Calculated properties

ScPt2In (space group Fm-3m) / r²SCAN+rVV10 / density 13.18 g/cm³ / cohesive energy 5.78 eV/atom / states at Fermi level 0.424 per eV per atom
Sr2PtB10 (space group Pbam) / r2SCAN / density 5.55 g/cm³ / energy above competing phases 57 meV/atom / cohesive energy 5.96 eV/atom / states at Fermi level 0.04 per eV per atom
rubidium titanium nitride RbTi3N4 (space group #14) / r2SCAN / density 3.67 g/cm³ / energy above competing phases 13 meV/atom / cohesive energy 5.75 eV/atom / states at Fermi level 0.28 per eV per atom
dichromium boride (space group #140) / r2SCAN / density 6.88 g/cm³ / energy above competing phases 63 meV/atom / cohesive energy 4.59 eV/atom / states at Fermi level 0.71 per eV per atom; vs measured: density = 6.53 g/cm³ (tetragonal)
cadmium selenite (space group #62) / r²SCAN+rVV10 / density 5.94 g/cm³ / energy above competing phases -69 meV/atom / cohesive energy 3.69 eV/atom
potassium cesium aluminum silicide KCsAl2Si2 (space group #99) / r2SCAN / density 2.755 g/cm³ / mean distance to the nearest neighbour 2.863 Å / lattice constant a 4.259 Å / lattice constant c 9.375 Å / mean distance from the Cs site to its 8 nearest neighbours 3.772 Å
YNbGe (space group P4/nmm) / revTPSS / density 6.75 g/cm³ / states at Fermi level 0.56 per eV per atom
aluminum zirconium nitride Al2ZrN3 (space group #156) / r2SCAN / density 4.70 g/cm³ / energy above competing phases 34 meV/atom / cohesive energy 6.24 eV/atom / states at Fermi level 0.10 per eV per atom
Cs2CeI4Br2 (space group C2/m) / r²SCAN+rVV10 / density 4.61 g/cm³
K2HgBr3Cl (space group Cm) / r2SCAN / density 3.986 g/cm³ / mean distance to the nearest neighbour 2.870 Å / lattice constant a 14.93 Å / lattice constant b 4.356 Å / lattice constant c 8.247 Å / β of the conventional cell 120.7 °
a-YTaOx (Y:Ta = 58:42) / r²SCAN+rVV10 (remark: a learned potential made the glass) / density 6.587 g/cm³ / Young's modulus 107.100 GPa / mean coordination of the cations 6.358 / mean bond length 2.186 Å / formation energy -3.521 eV/atom
bismuth sulphide (space group #56) / r2SCAN / density 5.840 g/cm³ / mean distance to the nearest neighbour 2.596 Å / lattice constant a 5.615 Å / lattice constant b 15.75 Å / lattice constant c 6.612 Å / mean distance from the S site to its first shell of neighbours 2.982 Å; vs measured: Bi2S3 (bismuthinite, Pnma): density = 6.78 g/cm³
K2ZnSb(SH)S3 (space group #2) / r2SCAN / density 2.94 g/cm³ / energy above competing phases -9 meV/atom / cohesive energy 3.13 eV/atom
uranium diboride (space group #191) / r2SCAN / density 12.90 g/cm³ / energy above competing phases -128 meV/atom / cohesive energy 6.55 eV/atom / states at Fermi level 0.66 per eV per atom; vs measured: density = 12.7 g/cm³ (298 K), cohesive energy = 430.3 kcal/mol (derived from the formation enthalpy)
K4Ca4AsP3 (space group #25) / HSE06 / density 2.094 g/cm³ / mean distance to the nearest neighbour 3.007 Å
cubic double perovskite strontium nickel molybdate / r²SCAN+U / density 5.79 g/cm³